DFT results

r²SCAN+rVV10 run on Ca5As4 [Cmce, no. 64] finished: shear modulus = 30.6 GPa, Young's modulus = 76.7 GPa, Poisson ratio = 0.25, density = 3.69 g/cm³, hydrostatic bulk modulus = 51.8 GPa, universal anisotropy index = 0.54
r2SCAN meta-GGA run on SrIn6Sn2 [P-3m1, no. 164] finished: field gradient Vzz (Sr) = -2.03 ×10²¹ V/m², field gradient's asymmetry (Sr) = 0.00, quadrupole coupling size (Sr) = 15.0 MHz, highest NQR line (Sr) = 2.50 MHz, field gradient Vzz (Sn) = -5.26 ×10²¹ V/m², field gradient's asymmetry (Sn) = 0.00